DFT results

Pd2PuLaAs2O2 (P4mm)
functional: r2SCAN meta-GGA
formation energy: -1.9 eV/atom

zinc cyanamide (R-3m)
functional: r2SCAN + SOC
spin-splitting energy ΔE (VB): 0.00 meV
valence-band spin-splitting coefficient α: 0.00 eV Å
CB spin splitting: 0.00 meV
spin-splitting coefficient α for conduction electrons: 0.00 eV Å